Li3Mg2F7 (space group Cmc21)
functional: r2SCAN shifted to the HSE06 gap
direct absorption edge (α = 1 μm⁻¹): 10.00 eV
calculated offset of the absorption onset above the band gap: 0.06 eV
direct absorption edge (α = 10 μm⁻¹): 10.39 eV
direct absorption coefficient at 589 nm: 0.00 per μm
ideal solar cell efficiency for a 0.5 μm thick absorber with direct absorption only: 0.0 %

Br2I4Rb2Th (space group No. 12)
functional: r2SCAN+rVV10 shifted to the HSE06 gap
direct absorption edge (α = 1 μm⁻¹): 4.23 eV
calculated offset of the absorption onset above the band gap: 0.24 eV
direct absorption edge (α = 10 μm⁻¹): 4.36 eV
direct absorption coefficient at 589 nm: 0.00 per μm
ideal solar cell efficiency for a 0.5 μm thick absorber with direct absorption only: 0.0 %

CuLi2O8W2 (space group No. 2)
functional: r2SCAN shifted to the HSE06 gap
direct absorption edge (α = 1 μm⁻¹): 3.87 eV
calculated offset of the absorption onset above the band gap: 0.16 eV
direct absorption edge (α = 10 μm⁻¹): 4.18 eV
direct absorption coefficient at 589 nm: 0.00 per μm
ideal solar cell efficiency for a 0.5 μm thick absorber with direct absorption only: 0.1 %

Na8P8O24·6H2O (space group No. 2)
functional: r2SCAN shifted to the HSE06 gap
direct absorption edge (α = 1 μm⁻¹): 7.73 eV
calculated offset of the absorption onset above the band gap: 0.97 eV
direct absorption edge (α = 10 μm⁻¹): 8.93 eV
direct absorption coefficient at 589 nm: 0.00 per μm
ideal solar cell efficiency for a 0.5 μm thick absorber with direct absorption only: 0.0 %

Pb2MnI6 (space group P-31m)
functional: r2SCAN+U+rVV10 shifted to the HSE06 gap
direct absorption edge (α = 1 μm⁻¹): 3.56 eV
calculated offset of the absorption onset above the band gap: 0.32 eV
direct absorption edge (α = 10 μm⁻¹): 3.76 eV
direct absorption coefficient at 589 nm: 0.00 per μm
ideal solar cell efficiency for a 0.5 μm thick absorber with direct absorption only: 1.1 %

C8H10O4 (space group No. 2)
functional: r2SCAN+rVV10 shifted to the HSE06 gap
direct absorption edge (α = 1 μm⁻¹): 5.53 eV
calculated offset of the absorption onset above the band gap: 0.16 eV
direct absorption edge (α = 10 μm⁻¹): 6.62 eV
direct absorption coefficient at 589 nm: 0.00 per μm
ideal solar cell efficiency for a 0.5 μm thick absorber with direct absorption only: 0.0 %

rutile-type ZrO2 (space group P42/mnm)
functional: r2SCAN shifted to the HSE06 gap
direct absorption edge (α = 1 μm⁻¹): 5.93 eV
calculated offset of the absorption onset above the band gap: 0.72 eV
direct absorption edge (α = 10 μm⁻¹): 6.09 eV
direct absorption coefficient at 589 nm: 0.00 per μm
ideal solar cell efficiency for a 0.5 μm thick absorber with direct absorption only: 0.0 %

BaCa2Y6O12 (space group P-6)
functional: r2SCAN shifted to the HSE06 gap
direct absorption edge (α = 1 μm⁻¹): 5.21 eV
calculated offset of the absorption onset above the band gap: 0.62 eV
direct absorption edge (α = 10 μm⁻¹): 6.33 eV
direct absorption coefficient at 589 nm: 0.00 per μm
ideal solar cell efficiency for a 0.5 μm thick absorber with direct absorption only: 0.0 %

Cl4F2Rb2Te (space group No. 12)
functional: r2SCAN+rVV10 shifted to the HSE06 gap
direct absorption edge (α = 1 μm⁻¹): 3.91 eV
calculated offset of the absorption onset above the band gap: 0.31 eV
direct absorption edge (α = 10 μm⁻¹): 3.92 eV
direct absorption coefficient at 589 nm: 0.00 per μm
ideal solar cell efficiency for a 0.5 μm thick absorber with direct absorption only: 0.1 %

Ba2Br2Se (space group No. 166)
functional: r2SCAN+rVV10 shifted to the HSE06 gap
direct absorption edge (α = 1 μm⁻¹): 4.26 eV
calculated offset of the absorption onset above the band gap: 0.20 eV
direct absorption edge (α = 10 μm⁻¹): 4.33 eV
direct absorption coefficient at 589 nm: 0.00 per μm
ideal solar cell efficiency for a 0.5 μm thick absorber with direct absorption only: 0.0 %

GaO6Sr2U (space group No. 14)
functional: r2SCAN+U shifted to the HSE06 gap
direct absorption edge (α = 1 μm⁻¹): 5.48 eV
calculated offset of the absorption onset above the band gap: 1.46 eV
direct absorption edge (α = 10 μm⁻¹): 5.66 eV
direct absorption coefficient at 589 nm: 0.00 per μm
ideal solar cell efficiency for a 0.5 μm thick absorber with direct absorption only: 0.0 %

F6Fr2GaNa (space group No. 166)
functional: r2SCAN shifted to the HSE06 gap + SOC
direct absorption edge (α = 1 μm⁻¹): 7.74 eV
calculated offset of the absorption onset above the band gap: 0.11 eV
direct absorption edge (α = 10 μm⁻¹): 8.61 eV
direct absorption coefficient at 589 nm: 0.00 per μm
ideal solar cell efficiency for a 0.5 μm thick absorber with direct absorption only: 0.0 %

Li5CoCl8 (space group Cmmm)
functional: r2SCAN+U shifted to the HSE06 gap
direct absorption edge (α = 1 μm⁻¹): 3.78 eV
calculated offset of the absorption onset above the band gap: 0.15 eV
direct absorption edge (α = 10 μm⁻¹): 3.85 eV
direct absorption coefficient at 589 nm: 0.00 per μm
ideal solar cell efficiency for a 0.5 μm thick absorber with direct absorption only: 0.3 %

Cl5Rb2SeTa (space group No. 107)
functional: r2SCAN+rVV10 shifted to the HSE06 gap
direct absorption edge (α = 1 μm⁻¹): 3.30 eV
calculated offset of the absorption onset above the band gap: 0.47 eV
direct absorption edge (α = 10 μm⁻¹): 3.36 eV
direct absorption coefficient at 589 nm: 0.00 per μm
ideal solar cell efficiency for a 0.5 μm thick absorber with direct absorption only: 2.8 %

Al2Ca3O8Ti (space group No. 4)
functional: r2SCAN shifted to the HSE06 gap
direct absorption edge (α = 1 μm⁻¹): 5.07 eV
calculated offset of the absorption onset above the band gap: 0.28 eV
direct absorption edge (α = 10 μm⁻¹): 5.36 eV
direct absorption coefficient at 589 nm: 0.00 per μm
ideal solar cell efficiency for a 0.5 μm thick absorber with direct absorption only: 0.0 %

O6PaSiV (space group No. 149)
functional: r2SCAN shifted to the HSE06 gap
direct absorption edge (α = 1 μm⁻¹): 2.91 eV
calculated offset of the absorption onset above the band gap: 0.15 eV
direct absorption edge (α = 10 μm⁻¹): 3.51 eV
direct absorption coefficient at 589 nm: 0.00 per μm
ideal solar cell efficiency for a 0.5 μm thick absorber with direct absorption only: 5.6 %

AcAs2O8Rb3 (space group No. 164)
functional: r2SCAN shifted to the HSE06 gap
direct absorption edge (α = 1 μm⁻¹): 6.24 eV
calculated offset of the absorption onset above the band gap: 0.76 eV
direct absorption edge (α = 10 μm⁻¹): 6.93 eV
direct absorption coefficient at 589 nm: 0.00 per μm
ideal solar cell efficiency for a 0.5 μm thick absorber with direct absorption only: 0.0 %

Br2HfI2 (space group No. 13)
functional: r2SCAN+rVV10 shifted to the HSE06 gap
direct absorption edge (α = 1 μm⁻¹): 3.36 eV
calculated offset of the absorption onset above the band gap: 0.14 eV
direct absorption edge (α = 10 μm⁻¹): 3.77 eV
direct absorption coefficient at 589 nm: 0.00 per μm
ideal solar cell efficiency for a 0.5 μm thick absorber with direct absorption only: 1.8 %

La3O6Sc (space group No. 36)
functional: r2SCAN shifted to the HSE06 gap
direct absorption edge (α = 1 μm⁻¹): 5.74 eV
calculated offset of the absorption onset above the band gap: 0.31 eV
direct absorption edge (α = 10 μm⁻¹): 6.03 eV
direct absorption coefficient at 589 nm: 0.00 per μm
ideal solar cell efficiency for a 0.5 μm thick absorber with direct absorption only: 0.0 %

C9H11Cl3N2O3 (space group No. 2)
functional: r2SCAN+rVV10 shifted to the HSE06 gap
direct absorption edge (α = 1 μm⁻¹): 4.91 eV
calculated offset of the absorption onset above the band gap: 0.06 eV
direct absorption edge (α = 10 μm⁻¹): 5.32 eV
direct absorption coefficient at 589 nm: 0.00 per μm
ideal solar cell efficiency for a 0.5 μm thick absorber with direct absorption only: 0.0 %

MgSn(CO3)2 (space group R-3)
functional: r2SCAN shifted to the HSE06 gap
direct absorption edge (α = 1 μm⁻¹): 5.05 eV
calculated offset of the absorption onset above the band gap: 0.12 eV
direct absorption edge (α = 10 μm⁻¹): 5.05 eV
direct absorption coefficient at 589 nm: 0.00 per μm
ideal solar cell efficiency for a 0.5 μm thick absorber with direct absorption only: 0.0 %

alpha-Mg2O7P2 (space group No. 14)
functional: r2SCAN shifted to the HSE06 gap
direct absorption edge (α = 1 μm⁻¹): 7.99 eV
calculated offset of the absorption onset above the band gap: 0.71 eV
direct absorption edge (α = 10 μm⁻¹): 9.18 eV
direct absorption coefficient at 589 nm: 0.00 per μm
ideal solar cell efficiency for a 0.5 μm thick absorber with direct absorption only: 0.0 %

C10H5Cl2NO2 (space group No. 2)
functional: r2SCAN+rVV10 shifted to the HSE06 gap
direct absorption edge (α = 1 μm⁻¹): 3.77 eV
calculated offset of the absorption onset above the band gap: 0.07 eV
direct absorption edge (α = 10 μm⁻¹): 3.83 eV
direct absorption coefficient at 589 nm: 0.00 per μm
ideal solar cell efficiency for a 0.5 μm thick absorber with direct absorption only: 0.4 %

BeS (space group P63mc)
functional: r2SCAN shifted to the HSE06 gap
direct absorption edge (α = 1 μm⁻¹): 6.11 eV
calculated offset of the absorption onset above the band gap: 1.96 eV
direct absorption edge (α = 10 μm⁻¹): 6.74 eV
direct absorption coefficient at 589 nm: 0.00 per μm
ideal solar cell efficiency for a 0.5 μm thick absorber with direct absorption only: 0.0 %